Th$_{2}$YB$_{6}$C$_{3}$ in P6/mmm | r²SCAN | cell volume (12 atoms) 142.8 Å³
MgNi2TaO6 in R3 | r²SCAN | cell volume (hexagonal axes) 304.8 Å³ | number of formula units Z 3
Ge$_{4}$SSe$_{3}$ in Imma | GGA-PBEsol | cell volume 664.8 Å³ | number of formula units Z 4
NdTe$_{3}$ (neodymium tritelluride) in Cmcm | BEEF-vdW | cell volume 525.3 Å³ | number of formula units Z 4
ZnBe$_{4}$Te$_{5}$ in R$\bar{3}$m | GGA-PBEsol | cell volume (hexagonal axes, Z = 3) 585.3 Å³
Al$_{2}$InYN$_{4}$ in R3m | PET-OMAD-S+D3(BJ) (machine-learned potential) | cell volume (hexagonal axes, 24 atoms) 254.3 Å³ | volume per atom 10.59 Å³
La$_{4}$N$_{3}$ in Pm$\bar{3}$m | HSE | cell volume 145.6 Å³ | number of atoms in the cell 7
TlNb6Te3S5 in P-6 | r²SCAN | cell volume (Z = 1) 305.6 Å³
cubic perovskite KTO | r²SCAN | cell volume (5 atoms) 63.55 Å³
NiNb$_{3}$O$_{8}$ in Cm | GGA-PBEsol | cell volume 309.7 Å³ | number of formula units Z 2
In$_{2}$Li$_{2}$GeS$_{6}$ in Cc | PBE+D3 | cell volume 966.7 Å³ | number of atoms in the cell 44
BiI2Br in C2/m | r²SCAN+rVV10 | cell volume (Z = 4) 655.0 Å³
NiCoGe$_{2}$ in P4/mmm | LDA | cell volume (4 atoms) 47.43 Å³
As$_{2}$SeTe$_{2}$ in R$\bar{3}$m | PET-OMat-S+D3(BJ) (machine-learned potential) | cell volume (hexagonal axes, 15 atoms) 385.9 Å³
SrWO$_{4}$ (strontium tungstate) in P6$_{2}$22 | r²SCAN | cell volume (Z = 3) 366.8 Å³
AlIr$_{2}$W in P4/mmm | PET-MAD-S 1.6 (machine-learned potential) | cell volume (Z = 1) 56.98 Å³